DFT results

- La4Zn4Mg3In (space group Pm): PET-OMat-S (machine-learned potential) incompressibility 44 GPa
- NiSbAs (space group Pmn21): r2SCAN incompressibility 109 GPa
- K3Nb(O2)4 (space group I-42m): r2SCAN incompressibility 38 GPa
- Bi2RuAlO6 (space group R-3): MACE-MPA-0 (machine-learned potential) incompressibility 113 GPa